Computed values

Q: What does DFT-r2SCAN give for Mg2HfTiRh4 [P4/mmm]?
A: The unscreened free-carrier plasma energy ħω_p is 2.57 eV, the lowest principal unscreened plasma frequency is 2.52 eV, the lowest plasmon frequency is 13.15 eV, the localised surface plasmon Q factor (−ε1/ε2) for 633 nm light is 0.25, the total solar absorptance of an opaque surface is 42 % and the daylight transmission at 10 nm thickness is 37 %.

Q: What does DFT-r2SCAN give for Ag8InGa4 [C2/m]?
A: The unscreened free-carrier plasma energy ħω_p is 6.29 eV, the lowest principal unscreened plasma frequency is 5.67 eV, the lowest plasmon frequency is 9.80 eV, the localised surface plasmon Q factor (−ε1/ε2) for 633 nm light is 1.3, the total solar absorptance of an opaque surface is 19 % and the daylight transmission at 10 nm thickness is 23 %.

Task: estimate the DFT-r2SCAN result for Mg₃Rh₂Ag [Cmmm].
Answer: unscreened free-carrier plasma energy ħω_p 4.84 eV, lowest principal unscreened plasma frequency 4.14 eV, lowest plasmon frequency 13.92 eV, localised surface plasmon Q factor (−ε1/ε2) for 633 nm light 0.50, total solar absorptance of an opaque surface 37 % and daylight transmission at 10 nm thickness 30 %

Task: estimate the DFT-r2SCAN result for Pt₉AgGa₂ [P4/mmm].
Answer: unscreened free-carrier plasma energy ħω_p 4.71 eV, lowest principal unscreened plasma frequency 4.06 eV, localised surface plasmon Q factor (−ε1/ε2) for 633 nm light 0.12, total solar absorptance of an opaque surface 34 %, daylight transmission at 10 nm thickness 15 % and hyperbolic window width 0.00 eV

Task: estimate the DFT-r2SCAN result for Ni₂AgGa₂ [P4/mbm].
Answer: unscreened free-carrier plasma energy ħω_p 4.84 eV, lowest principal unscreened plasma frequency 4.56 eV, lowest plasmon frequency 13.94 eV, total solar absorptance of an opaque surface 45 %, daylight transmission at 10 nm thickness 26 % and hyperbolic window width 0.00 eV

Q: What does DFT-r2SCAN give for Ca₂CuIrN₂ [Pmmm]?
A: The unscreened free-carrier plasma energy ħω_p is 4.32 eV, the lowest principal unscreened plasma frequency is 0.39 eV, the lowest plasmon frequency is 9.00 eV, the total solar absorptance of an opaque surface is 52 % and the hyperbolic window width is 1.98 eV.

Task: estimate the DFT-r2SCAN result for Ni6CuB2 [Immm].
Answer: unscreened free-carrier plasma energy ħω_p 3.06 eV, lowest principal unscreened plasma frequency 2.55 eV, lowest plasmon frequency 16.37 eV, localised surface plasmon Q factor (−ε1/ε2) for 633 nm light 0.39, total solar absorptance of an opaque surface 34 % and daylight transmission at 10 nm thickness 22 %

Q: What does DFT-r2SCAN give for SrSc₂Pt₃ [P4/mmm]?
A: The unscreened free-carrier plasma energy ħω_p is 5.78 eV, the lowest principal unscreened plasma frequency is 4.74 eV, the lowest plasmon frequency is 11.51 eV, the localised surface plasmon Q factor (−ε1/ε2) for 633 nm light is 0.53, the total solar absorptance of an opaque surface is 38 % and the daylight transmission at 10 nm thickness is 39 %.

Q: What does r2SCAN+rVV10 give for Y₅CTe₅ [C2/m]?
A: The unscreened free-carrier plasma energy ħω_p is 2.43 eV, the lowest principal unscreened plasma frequency is 2.07 eV, the lowest plasmon frequency is 0.96 eV, the optical transparency window width ΔE above the plasmon is 0.65 eV, the total solar absorptance of an opaque surface is 70 % and the daylight transmission at 10 nm thickness is 49 %.

Q: What does DFT-r2SCAN give for Mg₄HfIn₇ [P3̄m1]?
A: The unscreened free-carrier plasma energy ħω_p is 5.91 eV, the lowest principal unscreened plasma frequency is 2.91 eV, the lowest plasmon frequency is 11.89 eV, the localised surface plasmon Q factor (−ε1/ε2) for 633 nm light is 0.92, the total solar absorptance of an opaque surface is 19 % and the daylight transmission at 10 nm thickness is 12 %.

Task: estimate the DFT-r2SCAN result for CaAg₅In₇ [Imm2].
Answer: unscreened free-carrier plasma energy ħω_p 4.88 eV, lowest plasmon frequency 10.61 eV, localised surface plasmon Q factor (−ε1/ε2) for 633 nm light 0.92, total solar absorptance of an opaque surface 24 %, daylight transmission at 10 nm thickness 17 % and hyperbolic window width 0.00 eV

Q: What does DFT-r2SCAN give for Sc₅Mg₄Rh [P4/mmm]?
A: The unscreened free-carrier plasma energy ħω_p is 3.66 eV, the lowest principal unscreened plasma frequency is 3.51 eV, the lowest plasmon frequency is 11.88 eV, the localised surface plasmon Q factor (−ε1/ε2) for 633 nm light is 0.27, the total solar absorptance of an opaque surface is 42 % and the daylight transmission at 10 nm thickness is 34 %.